Computed values

| formula | space group | system | theory | result |
|---|---|---|---|---|
| Mn<sub>5</sub>Ge<sub>3</sub> | P6<sub>3</sub>/mcm | (10-10) slab, outermost layer Ge, subsurface Mn | DFT (r2SCAN) | site-projected magnetic moment of the outermost Mn atoms 3.51 μ_B |
| CoAuF<sub>6</sub> | P-1 | (-212) slab, outermost layer half a layer of F, subsurface half a layer of F and F | r2SCAN+U+rVV10 | site-projected magnetic moment of the outermost Co atoms 2.90 μ_B |